DFT results

orthorhombic SrMg2InSn (Fmm2, #42) / DFT-LDA / theoretical band-gap energy: 0.00 eV
rhombohedral CaHf2O2N2 (R-3m, #166) / HSE06 hybrid DFT / maximum phonon frequency ω_max at Γ (HSE06, no NAC): 699 cm-1 / IR intensity of the strongest mode (HSE06): 3378 km/mol per formula unit / volume-normalized sum of all IR mode intensities calculated with HSE06: 91.42 km/mol per Å³ / HSE06 IR intensity ratio I_max/ΣI: 42 % / HSE06 frequency of the most intense IR mode: 631 cm-1
Na3Mn2ZrTe6 (C2/m) / r2SCAN+rVV10 / magnetization M: 0.75 Bohr magnetons per atom
rhombohedral NbPo2 (R3m, #160) / r2SCAN+rVV10 / DOS at EF with SOC: 0.44 per eV per atom
LaAu2In3 (C2/m) / r2SCAN meta-GGA / formation enthalpy: -0.59 eV/atom
monoclinic ordered CuIn0.5Al0.5O2 (P2/m, #10) / PBEsol+D3(BJ) / formation enthalpy: -1.55 eV/atom
CsNiPaS3 (P21/m) / r2SCAN+rVV10 / magnetization: 0.004 T / spin polarisation P(EF): 68 %
monoclinic BiTeBr (P21/m, #11) / r2SCAN+D3(BJ) / cell parameter a: 7.458 angstrom / b: 4.281 angstrom / cell parameter along the c axis: 7.254 angstrom / density ρ: 6.390 g/cm^3 / average distance from each atom to its closest neighbor: 3.040 angstrom / mean Bi–neighbor distance (6 nearest neighbors): 3.061 angstrom [experiment: BiTeBr (P3m1): density 6.65 g/cm³]
C-type La2O3, substitutional nitrogen on the oxygen site (N_O), in the growth that favours it most / r2SCAN with HSE06 band edges / formation energy at the VBM for charge state +3: -2.79 eV / formation energy at the VBM for charge state +2: -1.76 eV / formation energy at the VBM for charge state 0: 1.65 eV / formation energy at the VBM for charge state -1: 3.85 eV
tetragonal Ca6Al2N (I4/mmm, #139) / r2SCAN meta-GGA / site-projected magnetic moment of Al: 0.16 μB
orthorhombic Ti6AgIn5 (Cmmm, #65) / r2SCAN meta-GGA / cell volume per atom: 19.0 Å³ per atom
monoclinic La2YZrP4 (P2/m, #10) / r2SCAN meta-GGA / lanthanum 5d density of states at the Fermi energy per eV per lanthanum atom: 0.28 / lanthanum 4f density of states at the Fermi energy per eV per lanthanum atom: 0.062 / yttrium 4d density of states at the Fermi energy per eV per yttrium atom: 0.21 / zirconium 4d density of states at the Fermi energy per eV per zirconium atom: 0.54 / phosphorus 3p density of states at the Fermi energy per eV per phosphorus atom: 0.082
trigonal NaSrLaF6 (P3, #143) / r2SCAN meta-GGA / Na–F nearest-neighbor distance: 2.35 angstrom / La–F nearest-neighbor distance: 2.41 angstrom / Sr–F nearest-neighbor distance: 2.49 angstrom
monoclinic VRu3Ir (P21/m, #11) / r2SCAN meta-GGA / ρλ figure of merit along the worst transport axis: 14.8 ×10⁻¹⁶ Ω m² / spin polarization P of the electric current: 12 %
CoPt2S4 (Imma) / HSE06 hybrid DFT / theoretical E_gap with SO coupling: 0.00 eV
cubic TaRuAs (F-43m, #216) / DFT (PBEsol) / lowest optical-branch frequency at the BZ center (negative for an imaginary mode): 181.2 cm-1 / birefringence n∥ − n⊥ relative to the optic axis: 0.000